Calculations on cubic BiCu₆O₈Br in No. 225 with r2SCAN+U yield a total magnetic moment of 0.00 μB per formula unit.
With r2SCAN, we obtain for Zn3InAlO6 in R3m a total magnetic moment of 0.00 μB per formula unit.
With r2SCAN, we obtain for cubic Sr₃Tc₄O₁₂ in No. 229 a total magnetic moment of 0.00 μB per formula unit.
Calculations on orthorhombic perovskite bismuth indate in No. 33 with r2SCAN yield a total magnetic moment of 0.00 μB per formula unit.
Calculations on orthorhombic lithium selenate in No. 70 with r2SCAN+D4 yield a total magnetic moment of 0.00 μB per formula unit.
With PBE, we obtain for tetragonal Ti₄CoSi in No. 124 a total magnetic moment of 0.00 μB per formula unit.
With r2SCAN, we obtain for tetragonal Cs₂Mg(OCN)₄ in No. 121 a total magnetic moment of 0.00 μB per formula unit.
Calculations on orthorhombic Fe₆GaB₂ in No. 71 with r2SCAN yield a total magnetic moment of 14.38 μB per formula unit.
With r2SCAN, we obtain for Mg2Ir5CuB2 in P4/mbm a total magnetic moment of 0.00 μB per formula unit.
Calculations on cubic GdAu₂Pb in No. 225 with PBEsol (remark: another spin order may be lower) yield a total magnetic moment of 6.95 μB per formula unit.
Calculations on tetragonal strontium diazenide in No. 139 with r2SCAN yield a total magnetic moment of 0.00 μB per formula unit.
With r2SCAN, we obtain for hexagonal V₂B₅ in No. 191 a total magnetic moment of 0.00 μB per formula unit.
With r2SCAN, we obtain for trigonal Ti₁₂O₇ in No. 149 a total magnetic moment of 0.00 μB per formula unit.
Calculations on tetragonal Fe₂NiZnC in No. 123 with AM05 (remark: another spin order may be lower) yield a total magnetic moment of 2.76 μB per formula unit.
With rev-vdW-DF2, we obtain for rhombohedral BiGeI in No. 166 a total magnetic moment of 0.00 μB per formula unit.
With r2SCAN+rVV10, we obtain for orthorhombic IrO(AsO₄) in No. 19 a total magnetic moment of 0.00 μB per formula unit.
With optPBE-vdW, we obtain for tetragonal Fe₄CoNi₁₅ in No. 123 (remark: another spin order may be lower) a total magnetic moment of 22.02 μB per formula unit.
Calculations on rhombohedral MgPt₄In₄ in No. 166 with r2SCAN yield a total magnetic moment of 0.00 μB per formula unit.
Calculations on trigonal TaPt₂ in No. 164 with r2SCAN yield a total magnetic moment of 0.00 μB per formula unit.
With r2SCAN, we obtain for Nb4V2Si5 in Ibam a total magnetic moment of 0.00 μB per formula unit.
With HSEsol, we obtain for rhombohedral Mn₅S₂Te₃ in No. 160 (remark: not the ground state) a total magnetic moment of 25.0 μB per formula unit.
Calculations on monoclinic La₂₈FePd₁₁ in No. 8 with r2SCAN yield a total magnetic moment of 0.00 μB per formula unit.
With r2SCAN, we obtain for tetragonal FeCo₆Pt₇ in No. 123 (remark: another spin order may be lower) a total magnetic moment of 18.32 μB per formula unit.
Calculations on rhombohedral Bi₃Sb in No. 160 with r2SCAN+rVV10 yield a total magnetic moment of 0.00 μB per formula unit.